Calculated properties

* Pt2ZnAl [I4/mmm]: DFT-r2SCAN hyperbolic bandwidth 0.00 eV, mean imaginary part of the interband dielectric function from 800 to 2500 nm 13
* ScCu2Au [I4/mmm]: DFT-r2SCAN hyperbolic bandwidth 0.00 eV, mean imaginary part of the interband dielectric function from 800 to 2500 nm 22
* Rh5Zn4Si [P4/mmm]: DFT-r2SCAN hyperbolic bandwidth 0.00 eV, mean imaginary part of the interband dielectric function from 800 to 2500 nm 28
* Y2CuZn3Ga4 [P-4m2]: DFT-r2SCAN hyperbolic bandwidth 0.00 eV, mean imaginary part of the interband dielectric function from 800 to 2500 nm 30
* CaYbC2Br [P-1]: DFT-r2SCAN hyperbolic bandwidth 0.55 eV, mean imaginary part of the interband dielectric function from 800 to 2500 nm 8.9
* CaPdAu2Ga4 [R-3m]: DFT-r2SCAN hyperbolic bandwidth 0.24 eV, mean imaginary part of the interband dielectric function from 800 to 2500 nm 26
* CaMgAg [C2/m]: DFT-r2SCAN hyperbolic bandwidth 0.00 eV, mean imaginary part of the interband dielectric function from 800 to 2500 nm 35
* Y3Pd5Al [Imma]: DFT-r2SCAN hyperbolic bandwidth 0.00 eV, mean imaginary part of the interband dielectric function from 800 to 2500 nm 36
* ScPt4 [Imma]: DFT-r2SCAN hyperbolic bandwidth 0.00 eV, mean imaginary part of the interband dielectric function from 800 to 2500 nm 50
* Mg3Cu [Pnma]: DFT-r2SCAN hyperbolic bandwidth 0.00 eV, mean imaginary part of the interband dielectric function from 800 to 2500 nm 74
* Ni3P [Cmcm]: DFT-r2SCAN hyperbolic bandwidth 0.00 eV, mean imaginary part of the interband dielectric function from 800 to 2500 nm 38